DFT results

At the r2SCAN meta-GGA level, Zr₄SnC₂P (P6̄m2) shows a λ at the reflectance dip of 390 nm and a reflectance at the local minimum of the reflection spectrum of 40 %.

According to r2SCAN meta-GGA, Mg₂NiP (Amm2) has a λ at the reflectance dip of 460 nm and a reflectance at the local minimum of the reflection spectrum of 40 %.

At the r2SCAN meta-GGA level, YMg₂Cu₄ (I4/mmm) shows a λ at the reflectance dip of 500 nm and a reflectance at the local minimum of the reflection spectrum of 52 %.

At the r2SCAN meta-GGA level, Hf₄N₅ (I4/m) shows a λ at the reflectance dip of 720 nm and a reflectance at the local minimum of the reflection spectrum of 9 %.

At the r2SCAN meta-GGA level, ZrTiMo (Imma) shows a λ at the reflectance dip of 690 nm and a reflectance at the local minimum of the reflection spectrum of 59 %.

At the r2SCAN+rVV10 level, Y6SnSe5 (C2/m) shows a λ at the reflectance dip of 670 nm and a reflectance at the local minimum of the reflection spectrum of 20 %.

At the r2SCAN meta-GGA level, Zr₃O (P6₃22) shows a λ at the reflectance dip of 690 nm and a reflectance at the local minimum of the reflection spectrum of 51 %.

At the r2SCAN meta-GGA level, VMo₄ (R3̄m) shows a λ at the reflectance dip of 400 nm and a reflectance at the local minimum of the reflection spectrum of 55 %.

At the r2SCAN meta-GGA level, ZrTiIr (Pnma) shows a λ at the reflectance dip of 450 nm and a reflectance at the local minimum of the reflection spectrum of 45 %.

According to r2SCAN meta-GGA, Hf₃CuAu₂Al₃ (P6̄2m) has a λ at the reflectance dip of 460 nm and a reflectance at the local minimum of the reflection spectrum of 51 %.

According to r2SCAN meta-GGA, BaAl₂Ge₂ (I4/mmm) has a λ at the reflectance dip of 490 nm and a reflectance at the local minimum of the reflection spectrum of 53 %.

According to r2SCAN meta-GGA, IrNb₃S₆ (P6₃22) has a λ at the reflectance dip of 400 nm and a reflectance at the local minimum of the reflection spectrum of 35 %.

At the r2SCAN meta-GGA level, ScVB₃ (Cmcm) shows a λ at the reflectance dip of 480 nm and a reflectance at the local minimum of the reflection spectrum of 46 %.

At the r2SCAN meta-GGA level, Na₃Sr(BO₃)₂ (P3̄m1) shows a λ at the reflectance dip of 580 nm and a reflectance at the local minimum of the reflection spectrum of 2 %.

According to r2SCAN meta-GGA, Cu6GaGe (Pmm2) has a λ at the reflectance dip of 540 nm and a reflectance at the local minimum of the reflection spectrum of 42 %.

At the r2SCAN meta-GGA level, Tb₄RhIn (F4̄3m) shows a λ at the reflectance dip of 650 nm and a reflectance at the local minimum of the reflection spectrum of 45 %.

According to r2SCAN meta-GGA, VFePd6 (P4/mmm) has a λ at the reflectance dip of 570 nm and a reflectance at the local minimum of the reflection spectrum of 62 %.

At the r2SCAN+rVV10 level, Ba2RhP (Amm2) shows a λ at the reflectance dip of 570 nm and a reflectance at the local minimum of the reflection spectrum of 40 %.

At the r2SCAN+rVV10 level, Ca₂SnAs₂ (P4/mbm) shows a λ at the reflectance dip of 580 nm and a reflectance at the local minimum of the reflection spectrum of 38 %.

At the r2SCAN+rVV10 level, K₃Ag₂CdCl₉ (P3̄m1) shows a λ at the reflectance dip of 440 nm and a reflectance at the local minimum of the reflection spectrum of 1 %.

At the r2SCAN meta-GGA level, Rh₂ZnSi (Fm3̄m) shows a λ at the reflectance dip of 570 nm and a reflectance at the local minimum of the reflection spectrum of 44 %.

At the r2SCAN meta-GGA level, VCrRuAl (F4̄3m) shows a λ at the reflectance dip of 510 nm and a reflectance at the local minimum of the reflection spectrum of 49 %.

According to r2SCAN meta-GGA, Ti₂Pt₉Zn (P4/mmm) has a λ at the reflectance dip of 720 nm and a reflectance at the local minimum of the reflection spectrum of 59 %.

At the r2SCAN meta-GGA level, ScHfCoRh (F-43m) shows a λ at the reflectance dip of 420 nm and a reflectance at the local minimum of the reflection spectrum of 40 %.